First-principles data

Zn2TeSe [#115], Se-site F | HSE | (+1/-1) transition level above the valence band: 1.57 eV | (+1/-1) transition level below the conduction band: 0.42 eV
TiCoIrZn [#216] | r²SCAN | n(Ti 3d) per atom summed over filled states: 2.9 | DOS-weighted average of E − EF over occupied Ti 3d states: -2.47 eV | n(Co 3d) per atom summed over filled states: 7.9 | DOS-weighted average of E − EF over occupied Co 3d states: -1.81 eV | n(Ir 5d) per atom summed over filled states: 8.2 | DOS-weighted average of E − EF over occupied Ir 5d states: -3.12 eV
LiTiO(AsO4) [#62] | r2SCAN shifted to the HSE06 gap | refractive index along the a axis at 589 nm: 2.03 | index of refraction for b-polarized light (589 nm): 1.84 | index of refraction for c-polarized light (589 nm): 1.87
MgAg7 [#225] | r²SCAN | unscreened Drude plasma frequency ħω_p: 8.55 eV | lowest bulk plasmon energy: 7.12 eV | plasmonic quality factor −ε1/ε2 at 633 nm: 8.3 | absorptance averaged over the solar spectrum in the opaque limit: 9 % | light transmittance τv of a 10 nm layer: 57 % | average imaginary part of the interband relative permittivity (800–2500 nm): 5.1
AgNi(SO4)2 [#12] | r2SCAN+U | nearest-neighbour bond length d(S–O): 1.45 Å | nearest-neighbour bond length d(Ni–O): 2.01 Å | nearest-neighbour bond length d(Ag–O): 2.12 Å
Ca2AgGe2Si [#69] | r²SCAN | unscreened Drude plasma frequency ħω_p: 1.99 eV | unscreened plasma energy (minimum over polarisation directions): 1.57 eV | lowest bulk plasmon energy: 13.28 eV | absorptance averaged over the solar spectrum in the opaque limit: 56 % | light transmittance τv of a 10 nm layer: 21 % | hyperbolic bandwidth: 0.00 eV
Na2PbTeSe [#63] | r2SCAN+rVV10 | energy above the convex hull: 78 meV per atom | E_coh: 2.98 eV/atom | mass density: 4.76 g/cc | formation energy with SOC: -0.831 eV/atom
tetragonal Lu2Ge2O7, T/K = 600 | r²SCAN | median mean free path of heat-carrying phonons: 23 nm | median vg (heat carriers): 2.6 km s⁻¹ | median relaxation time of heat-carrying phonons: 7.1 ps